First-principles data

| Formula | Space group | Method | Ratio of absorption cross-section to particle volume for a small sphere suspended in water at wavelengths of 400 to 700 nm [μm²/μm³] | Ratio of absorption cross-section to particle volume for a small sphere suspended in water at wavelengths of 700 to 1350 nm [μm²/μm³] |
|---|---|---|---|---|
| Sr2Pt3CuGa4 | P-4m2 | r2SCAN | 27 | 4.7 |
| Ca4CuAu3 | Pmm2 | r2SCAN | 35 | 7.0 |